Task: estimate the PBE result for AuAg2In3 in Fmm2.
Answer: cell volume 528.8 Å³, number of atoms in the cell 24 and volume per atom 22.03 Å³

Q: What does r²SCAN give for Cs4NaNi3O8 in Amm2?
A: The conventional cell volume (Z = 2) is 729.9 Å³ and the volume per atom is 22.81 Å³.

Task: estimate the LDA result for LaZnSi in P-6m2.
Answer: unit-cell volume (3 atoms) 63.81 Å³

Task: estimate the r²SCAN result for Ba2PaO4 in Pbam.
Answer: cell volume V 261.0 Å³ and number of atoms in the cell 14

Q: What does PBEsol+D3(BJ) give for cubic cadmium fluoride?
A: The unit cell volume is 153.1 Å³ and the number of formula units Z is 4.

Task: estimate the LDA result for Ni2Si3 in P6_3/mmc.
Answer: unit cell volume 125.6 Å³ and number of atoms in the cell 10

Task: estimate the r²SCAN result for Ge2IrO6 in Pmn2_1.
Answer: cell volume V 176.4 Å³ and number of formula units Z 2

Task: estimate the HSE06 result for Ba2ZnAgN in P4/mmm.
Answer: volume of the unit cell (5 atoms) 131.3 Å³

Q: What does PBEsol give for C15 LaIr2?
A: The conventional cell volume is 445.4 Å³ and the number of formula units Z is 8.

Task: estimate the r²SCAN result for LiY2AgSe4 in P2/m.
Answer: cell volume V 190.4 Å³, number of atoms in the cell 8 and volume per atom 23.80 Å³

Task: estimate the r²SCAN result for LaY3Mn4Si4 in P4mm.
Answer: unit-cell volume (12 atoms) 240.7 Å³ and volume per atom 20.06 Å³

Task: estimate the PBEsol result for ordered ZnSe0.5S0.5 in R3m.
Answer: cell volume (hexagonal axes) 249.6 Å³ and number of atoms in the cell 12